Formula  Symmetry  Functional  Remark  Result
sodium iridium selenide (NaIrSe2)  R3m  PET-MAD-S 1.6 (machine-learned potential)  -  conventional cell volume (hexagonal axes, Z = 3) 249.3 Å³; volume per atom 20.78 Å³
intermetallic Mg3RhAg2  P-3m1  r2SCAN+D3(BJ)-ATM  -  conventional cell volume (12 atoms) 197.9 Å³
Li2Ru2BAs2  I4/mmm  r²SCAN  -  conventional cell volume (14 atoms) 214.6 Å³
fcc iridium  -  GGA-PBEsol  -  conventional cell volume (4 atoms) 56.21 Å³
rubidium thallium iron oxide (Rb2TlFeO4)  I-4  r²SCAN  not the ground state  conventional cell volume 296.7 Å³; number of atoms in the cell 16
CaTiO3  Amm2  SCAN  -  conventional cell volume (10 atoms) 115.2 Å³
copper zinc lead sulfide (Cu2ZnPbS4)  I-4  PET-OMAD-S (machine-learned potential)  -  conventional cell volume 322.4 Å³; number of formula units Z 2
zirconium cobalt ruthenium silicide (Zr4Co3RuSi4)  P-1  GGA-PBEsol  doubtful: it relaxed to a cell whose proportions differ from the given one's by over 8%  conventional cell volume (12 atoms) 177.4 Å³
Hf4BN3  Pm-3m  DFT-LDA  -  conventional cell volume (8 atoms) 92.94 Å³
intermetallic IrPtAg2Al4  P4mm  MS-PBEl  -  conventional cell volume (Z = 1) 120.5 Å³; volume per atom 15.07 Å³
bismuth gallium oxide (BiGaO3)  R3c  PET-OMAD-S (machine-learned potential)  -  conventional cell volume (hexagonal axes) 361.3 Å³; number of atoms in the cell 30
indium gallium nitride (InGaN2)  P3m1  PW91  -  conventional cell volume 56.45 Å³; number of formula units Z 1
intermetallic TiV2Ru  Immm  r2SCAN+rVV10  -  conventional cell volume (8 atoms) 110.4 Å³
copper vanadium oxide (CuVO3)  C2/c  GGA-PBE  -  conventional cell volume (Z = 8) 2561 Å³
Cs2Cd2Te2Se  C2/m  r2SCAN+rVV10  -  conventional cell volume (14 atoms) 535.4 Å³
In3SbAs2  I-4m2  PBEsol+D3(BJ)  -  conventional cell volume 350.3 Å³; number of atoms in the cell 12